Computed values

AlCoRuHf (space group F-43m) (using the HfRuIrAl cell parameters) was studied in PBEsol+DMFT, where its γ equals 0.804 mJ/(mol K²).
Within r²SCAN, Al12Cu7Mg2 (space group P-6) is found to have an E_hull of 78 meV per atom, a cohesive energy Ec of 3.65 eV atom⁻¹, a D(EF) of 0.25 per eV per atom, a γ_bare of 12.4 mJ/(mol K²) and a density ρ of 4.35 g/cm³.
ThAsO4F (space group C2/m) was studied in r²SCAN, where its phonon entropy at 50 K equals 15.4 J/(mol K), its phonon entropy at 100 K equals 47.6 J/(mol K), its phonon entropy at 200 K equals 109.9 J/(mol K), its phonon entropy at 298 K equals 159.6 J/(mol K), its phonon entropy at 600 K equals 263.9 J/(mol K) and its phonon entropy at 1000 K equals 347.9 J/(mol K).
AlRhY2 (space group P21/m) was studied in r²SCAN, where its E_hull equals 70 meV per atom, its cohesive energy Ec equals 4.99 eV atom⁻¹, its D(EF) equals 0.80 per eV per atom, its γ_bare equals 7.52 mJ/(mol K²) and its density ρ equals 5.46 g/cm³.
MgGe2 (space group R-3m) was studied in r²SCAN, where its lowest optical-branch frequency at the BZ center (negative for an imaginary mode) equals 156.0 cm-1, its directionally averaged linear coefficient of thermal expansion (CTE) at 300 K equals 16.60 ppm/°C, its basal-plane linear expansion coefficient α⊥ at 300 K equals 12.65 ppm/°C, its CTE ∥ c at 300 K equals 24.50 ppm/°C, its mean Gruneisen parameter ⟨γ⟩ (300 K) equals 1.545 and its constant-pressure heat capacity at 300 K equals 72.87 J/(mol K).
ScYAs2 (space group R-3m) was studied in GGA-PBEsol, where its 298.15 K entropy equals 127.32 J/(mol K).
Within r²SCAN, Ni-doped PdSn (Ni on 6/12 Pd sites) is found to have a volume change on formation from the elements of -9.85 %, an energy of formation ΔEf of -0.377 eV/atom and a signed distance to the convex hull of competing phases (negative if stable) of 0.047 eV/atom.
Within r2SCAN+U, quasi-harmonic to first order, at constant pressure, with the electrons' part, if any, MoYO3 (space group Pnma) is found to have a r2SCAN+U isobaric heat capacity at 300 K of 100.0 J/(mol K).
Within r2SCAN+rVV10, LaBaCl4 (space group C2/c) is found to have an E_hull of 24 meV per atom, a cohesive energy Ec of 4.73 eV atom⁻¹, a D(EF) of 0.08 per eV per atom, a γ_bare of 1.14 mJ/(mol K²) and a density ρ of 3.92 g/cm³.
Within r²SCAN, InVHf2 (space group P4/mmm) is found to have an E_hull of 0.0 meV per atom, a cohesive energy Ec of 5.12 eV atom⁻¹, a D(EF) of 0.50 per eV per atom, a γ_bare of 4.68 mJ/(mol K²), a density ρ of 10.86 g/cm³ and an E_form (SOC) of -0.176 eV atom⁻¹.
Within r²SCAN, RuScCaO6 (space group P-31c) is found to have a heat capacity at 50 K and constant volume of 26.1 J/(mol K), a heat capacity at 100 K and constant volume of 70.2 J/(mol K), a heat capacity at 200 K and constant volume of 136.8 J/(mol K), a heat capacity at 298 K and constant volume of 173.7 J/(mol K), a heat capacity at 600 K and constant volume of 208.8 J/(mol K) and a heat capacity at 1000 K and constant volume of 218.7 J/(mol K).
Sr5As3O12F (space group P63/m) was studied in r²SCAN, where its phonon entropy at 50 K equals 48 J/(mol K), its phonon entropy at 100 K equals 158 J/(mol K), its phonon entropy at 200 K equals 355 J/(mol K), its phonon entropy at 298 K equals 504 J/(mol K), its phonon entropy at 600 K equals 819 J/(mol K) and its phonon entropy at 1000 K equals 1075 J/(mol K).